With mBEEF, we obtain for K2SCl6 (C2/m) a calculated band gap of 2.39 eV.
With HSE06, we obtain for cubic cesium calcium tribromide a calculated band gap of 5.72 eV.
Calculations on Ti<sub>2</sub>In<sub>2</sub>O<sub>7</sub> (C2/m) (-2% equibiaxial strain in (001)) with LDA yield a calculated band gap of 3.18 eV.
Calculations on WSi<sub>2</sub>C<sub>3</sub> (Imm2) (under uniaxial strain of +1.5% in the [001] direction, other dimensions fixed) with HSE06 yield a calculated band gap of 0.00 eV.
Calculations on ZrInTlSe<sub>3</sub> (P2<sub>1</sub>/m) with r2SCAN+rVV10 yield a calculated band gap of 0.39 eV.
With HSE06, we obtain for BAsO3 (P-1) a calculated band gap of 5.57 eV.
Calculations on ZnCuNa<sub>2</sub>F<sub>6</sub> (P2<sub>1</sub>/c) with r2SCAN+U yield a calculated band gap of 2.31 eV.
Calculations on MgRaSi (P4/nmm) with HSE06 yield a calculated band gap of 0.00 eV.